First-principles data

Compound	Space group	Case	measured	Theory	Result
PtY2Se	Cmcm	-	-	Eliashberg theory (on r²SCAN's linear response, with PBEsol's spin-orbit correction)	linear specific heat coefficient γ_el (r2SCAN, incl. any SOC correction) 7.43 mJ/(mol K²); T_c (anisotropic Eliashberg, r2SCAN, any SOC correction included) 0.3 K; total EPC strength 0.43; superconducting transition temperature from isotropic Eliashberg theory 0.3 K; clean-limit London penetration depth (r2SCAN, with any spin-orbit correction) 85 nm; clean-limit coherence length (r2SCAN, with any SOC correction) 1213 nm
aluminum thiophosphate	P-42c	sulfur on the aluminum site	-	DD-RSH-CAM	(0/+) donor level above the valence band 1.30 eV; (0/+) donor level below the conduction band 3.45 eV; (-/0) acceptor level above the valence band 1.72 eV; (-/0) acceptor level below the conduction band 3.02 eV
Ga2TeSeS	Cc	-	-	r²SCAN+rVV10 shifted to the HSE06 gap	computed absorption onset relative to the band gap 0.12 eV; optical absorption edge at 10 μm⁻¹ (direct transitions only) 3.20 eV; absorption coefficient at 589 nm from direct transitions 0.00 per μm; theoretical maximum power conversion efficiency of a 0.5 μm thick solar cell from direct absorption 8.8 %
sodium iodate	P63	-	NaIO3 (orthorhombic, Pnma): refractive index = 1.74 (at 589 nm, greatest principal value), refractive index = 1.63 (at 589 nm, middle principal value)	r²SCAN shifted to the HSE06 gap	ordinary refractive index at 589 nm 1.87; index of refraction along c at a wavelength of 589 nm 1.66